- CaZn2(PO4)2 in P-1, (001) surface, ending in O over Zn, from the bulk band edges: DFT-r2SCAN surface ionization energy 8.2 eV
- γ-TeO2, (001)-oriented surface, O-terminated, with Te beneath, from the bulk band edges: DFT-HSE06 surface ionization energy 6.2 eV
- SrRbSb in P4/nmm, tetragonal, (100)-oriented surface, 5.6 Å thin film: DFT-r2SCAN surface ionization energy 2.4 eV
- PdCs2S2 in Immm, orthorhombic, (010)-oriented surface, 11.0 Å thin film: mTASK surface ionization energy 3.4 eV
- CuY2O4 in Cmce, orthorhombic, (111)-oriented surface, O-terminated, with 2 Cu beneath, from the bulk band edges: DFT-HSE06 surface ionization energy 6.2 eV
- Nb2BaO6 in C2221, orthorhombic, (001)-oriented surface, terminated by half a plane of Ba2O2, with 3 O beneath, from the bulk band edges: DFT-HSE06 surface ionization energy 6.5 eV
- ordered Ba3.5Ca0.5IrO6 in R32, rhombohedral, (11-20)-oriented surface, terminated by 2 Ba, with 2 O beneath, from the bulk band edges: DFT-HSE06 (remark: The ionisation energy lies outside the usual range, so it may be wrong) surface ionization energy 2.8 eV
- Ba3SiI2 in Fddd, orthorhombic, (111)-oriented surface, Ba-terminated, with I beneath, from the bulk band edges: r²SCAN+rVV10 surface ionization energy 2.5 eV